{"compound": "Hf3ZrO8", "space_group": "Cc", "method": "HSE", "volume [Å³ per atom]": 9.8}
{"compound": "AlCa2Sn2", "space_group": "C2/m", "method": "r²SCAN", "nearest neighbours (Al–Sn) [Å]": 2.78, "nearest neighbours (Ca–Sn) [Å]": 3.16}
{"compound": "K2Se4SrU", "space_group": "P2/m", "method": "r²SCAN+rVV10", "electron mass (along a) [m_e]": 2.0, "electron mass (along b) [m_e]": 2.0}
{"compound": "Ir2Sr2Zn3", "space_group": "C2/m", "system": "193Ir Mössbauer spectrum", "method": "r²SCAN", "isomer shift against Ir metal (Ir) [mm/s]": 0.67}
{"compound": "BiHf2Ir2RhSb2Ti", "space_group": "I-4m2", "method": "r²SCAN", "theoretical least direct gap [eV]": 1.33}
{"compound": "Ca2FeO6Os", "space_group": "R32", "method": "r²SCAN+U", "largest atomic moment [μB]": 3.88, "magnetisation [T]": 0.00}
{"compound": "Hf2Pt9Sc", "space_group": "P4/mmm", "method": "r²SCAN", "shear modulus [GPa]": 109, "Young's modulus [GPa]": 285, "Poisson ratio": 0.30, "density [g/cm³]": 18.7, "hydrostatic bulk modulus [GPa]": 240, "universal anisotropy index": 0.36}
{"compound": "P63/mmc Tl(10-10) on P212121 Ag2GeO3(010)", "method": "r²SCAN+rVV10", "remark": "this method failed a lab check: work of separation", "work of separation [J/m²]": 1.43}
{"compound": "AcFTe", "space_group": "P-6m2", "method": "r²SCAN+rVV10 shifted to the HSE06 gap", "refractive index at long wavelengths": 2.45, "electronic permittivity": 6.01, "refractive index at 589 nm": 2.65, "birefringence at long wavelengths": 0.157, "birefringence at 589 nm": 0.196, "onset of direct absorption at 1 per μm [eV]": 1.86}
{"compound": "CsPb2F7", "space_group": "Cmmm", "method": "HSE", "theoretical band gap with spin-orbit coupling [eV]": 0.00}
{"compound": "beta-F3Y", "system": "interstitial copper atom (Cu_i)", "method": "HSE", "remark": "further charges may be stable", "zero phonon line (electron capture at charge +2) [eV]": 5.79, "relaxation energy (electron capture at charge +2) [eV]": 2.00, "mean phonon energy (electron capture at charge +2) [meV]": 58, "lower bound on the Huang Rhys factor (electron capture at charge +2)": 34.5, "classical barrier to nonradiative capture (electron capture at charge +2) [eV]": 1.79, "emission peak if radiative (electron capture at charge +2) [eV]": 3.79}
{"compound": "La3InO6", "space_group": "Cmc21", "system": "holes", "method": "r²SCAN+SOC", "Seebeck coefficient at 300 K (doping 1e+18 per cm³) [μV/K]": 692, "Seebeck coefficient at 300 K (doping 1e+19 per cm³) [μV/K]": 495, "Seebeck coefficient at 300 K (doping 1e+20 per cm³) [μV/K]": 301, "Seebeck coefficient at 300 K (doping 1e+21 per cm³) [μV/K]": 135}
{"compound": "InPd3", "space_group": "Pm-3m", "system": "germanium-for-indium substitution (Ge_In), 1/8 substitution", "method": "r²SCAN", "lattice constant a [Å]": 3.987, "mean distance from the doped site to its 12 nearest neighbours [Å]": 2.776, "change in volume per atom [%]": -0.928}
{"compound": "Pd5Sc6Zn", "space_group": "Cmmm", "method": "r²SCAN", "reflectance (450 nm) [%]": 23, "reflectance (550 nm) [%]": 41, "reflectance (633 nm) [%]": 56, "reflectance (650 nm) [%]": 59}
{"compound": "Pd3B", "space_group": "Imm2", "method": "r²SCAN", "resistivity times mean free path along worst axis [×10⁻¹⁶ Ω m²]": 15.0}
{"compound": "Al5BaCuPt", "space_group": "Imm2", "method": "r²SCAN", "remark": "metallic, and in good metals electrons carry most of the heat", "bulk over shear modulus": 1.39, "longitudinal sound speed [km/s]": 5.19, "transverse sound speed [km/s]": 3.14, "mean sound speed [km/s]": 3.47, "Debye temperature [K]": 385, "minimum lattice thermal conductivity [W/(m K)]": 0.89}
{"compound": "C8H5ClN2O6", "space_group": "P-1", "method": "r²SCAN+rVV10 shifted to the HSE06 gap", "refractive index at long wavelengths": 1.79, "electronic permittivity": 3.22, "refractive index at 589 nm": 1.85, "birefringence at long wavelengths": 0.334, "birefringence at 589 nm": 0.381, "Abbe number": 19}
{"compound": "Ge5Te6", "space_group": "R-3m", "method": "r²SCAN+rVV10", "density of states within about 0.4 eV of the Fermi level [states/eV per atom]": 0.452}
{"compound": "Cl3Cu3GdH6O6", "space_group": "P-3m1", "method": "r²SCAN shifted to the HSE06 gap", "refractive index at 589 nm (across c)": 1.84, "refractive index at 589 nm (along c)": 1.80}
{"compound": "Y2CoCu", "space_group": "Amm2", "method": "r²SCAN", "interband ε2 (0.5 eV)": 48, "interband ε2 (0.75 eV)": 46, "interband ε2 (1 eV)": 34, "interband ε2 (1.25 eV)": 29, "interband ε2 (1.5 eV)": 22, "interband ε2 (2 eV)": 18}
{"compound": "La3ThPa2N6", "space_group": "C2/m", "method": "r²SCAN", "unscreened plasma energy of free electrons [eV]": 3.07, "least unscreened plasma energy over polarisations [eV]": 2.81, "lowest plasmon [eV]": 11.97, "plasmonic quality −ε1/ε2 at 633 nm": 0.17, "sunlight absorbed by an opaque piece [%]": 52, "daylight through a 10 nm film [%]": 60}
{"compound": "C13H16N2S", "space_group": "P-1", "method": "r²SCAN+rVV10", "hole mass (at 5° from c) [m_e]": 3.5, "hole mass (at 13° from the normal to the ac plane) [m_e]": 9.9, "hole mass (at 15° from a) [m_e]": 33}
{"compound": "Ga2Ti4O9", "space_group": "C2/c", "method": "r²SCAN", "shear modulus [GPa]": 56, "Young's modulus [GPa]": 147}
{"compound": "λ-BO3Pr", "system": "magnesium-for-praseodymium substitution (Mg_Pr), at the chemical potential limit most favorable to the defect", "method": "r²SCAN with HSE06 band edges", "formation energy with Fermi level in mid gap [eV]": 1.03}